Computed values

At the r2SCAN with spin–orbit coupling level, tetragonal Sr2Cu3O4I2 [I4/mmm] shows a spin contribution to the magnetization of 0.05 T.